DFT results

## LN-type ZnSnO3
r2SCAN, averaged at 300 K results
direction-averaged hole mass: 3.38 mₑ

## cubic AgYS2 (silver yttrium sulfide) in Fd-3m
r2SCAN, averaged at 300 K results
direction-averaged hole mass: 0.683 mₑ